First-principles data

With r²SCAN, we obtain for a (101)-oriented surface of MnTa3O6 (space group Immm, no. 71) a surface formation energy of 0.88 J m⁻².

Calculations on Ag2HgGeTe2Se2 (space group Fmm2, no. 42) with r²SCAN+rVV10 yield a number of 4d electrons per silver atom in filled states of 9.8, a centroid of the occupied Ag 4d PDOS (EF = 0) of -3.97 eV, a number of 5d electrons per mercury atom in filled states of 10, a centroid of the occupied Hg 5d PDOS (EF = 0) of -7.18 eV, a number of 4s electrons per germanium atom in filled states of 1.4 and a centroid of the occupied Ge 4s PDOS (EF = 0) of -9.95 eV.

With HSE06+D3, we obtain for a sheet of ScI3 (space group R-3) (4 layers) a cleavage energy Ecl of 0.14 J m⁻².

Calculations on a neutral Ni vacancy defect in ZrNiCu (space group Cmcm, no. 63) (under nickel-rich conditions) with r²SCAN yield a formation energy before relaxation of 1.88 eV and a ΔM_tot of 0.0 μB.

Calculations on the (11-20) surface of MgZnS2 (space group P3m1) (9.7 Å film) with HSE yield a calculated min. direct gap of 4.034 eV.

With r²SCAN+rVV10, we obtain for C10H10ClNO (space group P21, no. 4) a hole effective mass along c of 1.5 m0, a mh* normal to the bc plane of 3.8 m0 and a b-axis hole effective mass of 20 m0.

With r²SCAN, we obtain for LaAuZn2In (space group I-4m2, no. 119) a Fermi-level density of states g(EF) in the presence of SOC of 0.66 per eV per atom.

Calculations on WCrMnAl (space group F-43m) with r²SCAN yield a PDOS(EF) of tungsten 5d orbitals per eV per atom of W of 0.23, a PDOS(EF) of chromium 3d orbitals per eV per atom of Cr of 1.37, a PDOS(EF) of manganese 3d orbitals per eV per atom of Mn of 1.05 and a PDOS(EF) of aluminum 3p orbitals per eV per atom of Al of 0.076.